First-principles data

Within r²SCAN with HSE06 band edges, a gallium-for-tin substitution in Ca2Al2Sn2O9 [Pbcn] is found to have a zero phonon line (electron capture at charge 0) of 3.15 eV, a relaxation energy (electron capture at charge 0) of 1.21 eV, a mean phonon energy (electron capture at charge 0) of 63 meV, a lower bound on the Huang Rhys factor (electron capture at charge 0) of 19.1, a classical barrier to nonradiative capture (electron capture at charge 0) of 0.77 eV and an emission peak if radiative (electron capture at charge 0) of 1.93 eV.

A defect pair of a barium-for-hafnium substitution and an indium-for-hafnium substitution in monoclinic hafnia was studied in DFT (r2SCAN), where its binding energy (positive if they attract) (Ba_Hf(-2) + In_Hf(-1) → Ba_Hf–In_Hf(-3)) equals -0.09 eV.

Within DFT (r2SCAN), pyrite-type rhodium dioxide is found to have a reflectance (450 nm) of 29 %, a reflectance (550 nm) of 27 %, a reflectance (633 nm) of 27 % and a reflectance (650 nm) of 27 %.

the 1T-PtTe2 (0001)/orthorhombic Ta3N5 (001) interface was studied in r²SCAN+rVV10 (remark: this method failed a lab check: work of separation), where its work of separation equals 0.592 J/m².